1. CaLa2MoO6 (P21/c, #14): r2SCAN+U hole effective mass mh* at 20° from [100] 3.9 m_e, hole eff. mass (20° from ab-plane normal) 16 m_e, hole eff. mass (b direction) 26 m_e
2. PbH3SBr3 (Cm, #8): r2SCAN+rVV10 hole mass parallel to the c-axis 0.55 m_e, hole effective mass along [100] 1.3 m_e, hole eff. mass (b direction) 1.3 m_e
3. AlSn4Se6 (P1): r2SCAN+rVV10 mh* (8° from b*) 0.25 m_e, hole effective mass mh* at 12° from [100] 1.3 m_e, effective mass of holes at 8° to the c-axis 2.3 m_e
4. Ga3AlSe4 (P63mc, #186): r2SCAN+rVV10 mh* (ab plane) 1.8 m_e, hole mass parallel to the c-axis 0.17 m_e